Calculated properties

ordered Zn0.75Cd0.25 [Pm-3m, #221]
functional: r2SCAN+rVV10+SOC
volume of the conventional unit cell (4 atoms): 63.79 Å³
volume per atom: 15.95 Å³